Calculated properties

r2SCAN+rVV10 predicts that Ho2(SeO3)3 (P63/m) (remark: 4f moments left out) has a total magnetic moment per atom of 0.00 μB/atom.

DFT (r2SCAN) predicts that K4Ga2O3(O2)2 (P-1) has a total magnetic moment per atom of 0.00 μB/atom.

DFT (r2SCAN) gives KSrSiTe3 (P21/c) a total magnetic moment per atom of 0.00 μB/atom.

DFT (r2SCAN) predicts that Fe2BiO (I41/amd) has a total magnetic moment per atom of 0.00 μB/atom.